Calculated properties

crystal, space group, theory, remark, result
Zn3AsI3, Amm2, r2SCAN, -, unit cell volume 433.6 Å³; number of atoms in the cell 14
WGe2, I4/mmm, SevenNet-0 (machine-learned potential), -, unit-cell volume (Z = 2) 93.07 Å³
rhombohedral GeBiSbTe₄, "R3m, no. 160", rev-vdW-DF2, -, volume of the unit cell (hexagonal axes) 669.9 Å³; number of formula units Z 3; volume per atom 31.90 Å³
triclinic Ta₂NO₇, "P1̄, no. 2", r²SCAN+rVV10, -, conventional cell volume (Z = 4) 495.2 Å³
orthorhombic Ca₂InPN₄, "Pmn2₁, no. 31", r²SCAN+D4, -, volume of the unit cell 226.8 Å³; number of formula units Z 2
Mo3WS6, Pm, GFN1-xTB (tight binding), doubtful: it relaxed to a cell whose proportions differ from the given one's by over 8%, volume of the conventional unit cell 181.1 Å³; number of atoms in the cell 10
monoclinic Sr₂YSbO₆, "P2₁/c, no. 14", HSE06, -, unit cell volume (Z = 2) 279.6 Å³
tetragonal Cu₃Au₅, "I4/mmm, no. 139", PBEsol, -, conventional cell volume 240.7 Å³; number of formula units Z 2; volume per atom 15.04 Å³
trigonal CsInSn₂Te₆, "P3̄1m, no. 162", HSEsol, -, unit cell volume (Z = 1) 415.7 Å³
tetragonal Ca₂HFCl₂, "P4̄m2, no. 115", PBEsol, -, volume of the conventional unit cell (6 atoms) 98.27 Å³
hexagonal TiNiTl, "P6̄2m, no. 189", PBEsol, -, cell volume V 143.2 Å³; number of formula units Z 3
monoclinic Be₂CrF₆, "P2₁/c, no. 14", r²SCAN+U+rVV10, -, cell volume 216.5 Å³; number of formula units Z 2
KMg2Cd2As3, R-3m, PBEsol, -, "unit cell volume (hexagonal axes, Z = 3) 602.9 Å³; volume per atom 25.12 Å³"
monoclinic Tl₃Tb₂YS₆, "C2/m, no. 12", r²SCAN+rVV10, -, conventional cell volume 620.6 Å³; number of formula units Z 2; volume per atom 25.86 Å³
rhombohedral LaFAt₂, "R3m, no. 160", PET-MAD-S 1.6+D3(BJ) (machine-learned potential), -, volume of the unit cell (hexagonal axes) 388.7 Å³; number of formula units Z 3
monoclinic indium monosulfide, "C2/m, no. 12", PBE, -, volume of the conventional unit cell (Z = 12) 730.1 Å³